First-principles data

formula & space group & system & functional & result \\
\hline
GaAl$_{2}$Cd$_{3}$Sb$_{3}$Te$_{3}$ & Cm & - & HSE & density 5.235 g/cm³; mean distance to the nearest neighbour 2.702 Å; lattice constant a 7.720 Å; lattice constant b 13.37 Å; lattice constant c 7.863 Å; β of the conventional cell 109.1 ° \\
Yb(OH)2Cl & Pnma & - & r2SCAN+rVV10 & bulk over shear modulus 1.75; longitudinal sound speed 4.35 km/s; transverse sound speed 2.48 km/s; mean sound speed 2.75 km/s; Debye temperature 366 K; minimum lattice thermal conductivity 1.0 W/(m K) \\
BaInO & Pmma & - & r²SCAN & calculated band gap 0.00 eV \\
CdPd$_{5}$Se & P4/mmm & - & rSCAN & density of states within about 0.2 eV of the Fermi level 0.301 states/eV per atom \\
Pt$_{9}$MnTa$_{2}$ & P4/mmm & - & r²SCAN & volume 15.5 Å³ per atom \\
AuNa$_{3}$Ge$_{4}$ & Pmmn & - & r²SCAN & wavelength (dip in reflectance) 510 nm; reflectance (dip in reflectance) 39 % \\
Rb3Ac2BiS6 & C2/m & Pb on Bi's site, in the growth that favours it most & r2SCAN+rVV10 with HSE06 band edges & formation energy with Fermi level in mid gap -0.40 eV \\
Na3BiCd2O6 & C2/m & - & r²SCAN & mean Bader charge (Na) 0.87 e; mean Bader charge (Bi) 2.49 e; mean Bader charge (Cd) 1.24 e; mean Bader charge (O) -1.26 e \\
CuPaS3 & Cmcm & - & HSE & calculated least direct gap 1.09 eV; calculated band gap with spin-orbit coupling 0.78 eV; calculated least direct gap with spin-orbit coupling 0.97 eV \\
Ca2Al2Te5 & P-3m1 & -1.6% biaxial strain in the (0001) plane & PET-OMAD-S+D3(BJ) (machine-learned potential) & volume 29.8 Å³ per atom \\
BeB$_{2}$ & Cmcm & - & r²SCAN & magnetic moment 0.00 μB per atom \\
GaCo$_{4}$La$_{2}$Ge$_{3}$ & P$\bar{4}$m2 & - & r²SCAN & field gradient Vzz (La) 3.60 ×10²¹ V/m²; field gradient's asymmetry (La) 0.41; quadrupole coupling size (La) 18.0 MHz; highest NQR line (La) 3.78 MHz; field gradient Vzz (Ga) -6.01 ×10²¹ V/m²; field gradient's asymmetry (Ga) 0.04 \\